Calculations on ordered Sn0.1875Ge0.5625Si0.25 (space group P3m1) with DFT-PBEsol yield a conventional cell volume (16 atoms) of 385.6 Å³.
Calculations on MgHgH3F (space group Amm2) with MACE-MPA-0 (machine-learned potential) yield a conventional cell volume of 151.5 Å³, a number of formula units Z of 2 and a volume per atom of 12.63 Å³.
Calculations on Ag2Ga2SSe3 (space group C2) with hybrid DFT (HSE06) yield a conventional cell volume of 386.8 Å³ and a number of formula units Z of 2.
With DFT (r2SCAN), we obtain for CuPt-ordered In0.5Ga0.5P a conventional cell volume (hexagonal axes) of 275.4 Å³ and a number of atoms in the cell of 12.
Calculations on Na2CmF6 (space group P-3) with DFT (r2SCAN) yield a conventional cell volume (18 atoms) of 222.5 Å³.
With optB88-vdW, we obtain for Sc3TlC (space group Pm-3m) a conventional cell volume of 93.19 Å³ and a number of formula units Z of 1.
Calculations on LiLaSbH (space group P-6m2) with DFT-PBE yield a conventional cell volume of 77.20 Å³ and a number of formula units Z of 1.
With GAM, we obtain for germanium carbide (space group P-6m2) a conventional cell volume (Z = 1) of 22.22 Å³ and a volume per atom of 11.11 Å³.
Calculations on Ca9As2Se6 (space group Cmcm) with DFT (r2SCAN) yield a conventional cell volume of 1856 Å³ and a number of atoms in the cell of 68.
Calculations on Ta2NbV3Mn6 (space group Cmmm) with SG4 yield a conventional cell volume (Z = 2) of 305.7 Å³.
Calculations on half-Heusler LiAlSi with DFT (r2SCAN) yield a conventional cell volume of 206.9 Å³ and a number of atoms in the cell of 12.
With DFT (r2SCAN), we obtain for LuZn2 (space group Imma) a conventional cell volume (Z = 4) of 222.0 Å³.
With DFT-PBEsol, we obtain for ZrTi2Ru3 (space group P4/mmm) a conventional cell volume (6 atoms) of 90.28 Å³.
With SevenNet-0 (machine-learned potential), we obtain for AgCuAl (space group P-3m1) a conventional cell volume (6 atoms) of 89.12 Å³.
Calculations on Sc4Sb3Se (space group Pm-3m) with SCAN+rVV10 yield a conventional cell volume (8 atoms) of 191.2 Å³.
With AM05, we obtain for NbRuFeIn (space group F-43m) a conventional cell volume of 236.7 Å³ and a number of atoms in the cell of 16.